Computed values

formula, space group, method, CIELAB lightness L*, color coordinate a*, yellowness (b*), C*_ab
PtRh3Sn4Sr2, No. 115, r2SCAN meta-GGA, 78, 2, 9, 9
Sr2Ag5Zn2, P4/mmm, r2SCAN meta-GGA, 91, -1, 2, 2
MgPt2, No. 141, r2SCAN meta-GGA, 83, 0.00, 5, 5
BaCaPt10, Pmmm, r2SCAN meta-GGA, 84, -2, 3, 3
GaPtRhZr, No. 119, r2SCAN meta-GGA, 80, -3, 4, 5
BiPd6Zn, No. 123, r2SCAN meta-GGA, 85, 0.00, 1, 1
F9RbV3, No. 191, r2SCAN+U, 20, -1, -5, 5
Mn3NiV4, No. 47, r2SCAN meta-GGA, 75, 2, -1, 2
Ga5Sn2, No. 12, r2SCAN meta-GGA, 92, -1, 0.00, 1
La2Ir2Al3, C2/m, r2SCAN meta-GGA, 74, 4, 2, 4
Al5InLa2, No. 38, r2SCAN meta-GGA, 84, 0.00, 3, 3
CrIr2Rh5, No. 139, r2SCAN meta-GGA, 90, -1, 3, 3